DFT results

Formula & Space group & Theory & Energy above the ground-state hull [meV/atom] & Cohesion energy [eV per atom] & Density of states at the Fermi energy [per eV per atom] & Bare electronic specific heat coefficient γ [mJ/(mol K²)] & Theoretical density [g cm⁻³] \\
\hline
Sc4CSe2 & Cmmm & r2SCAN & 87 & 5.35 & 0.67 & 11.06 & 4.01 \\
Y₃Mg₃AgGa₂ intermetallic & P6̄2m & r2SCAN & 0.0 & 3.41 & 0.40 & 8.55 & 4.76 \\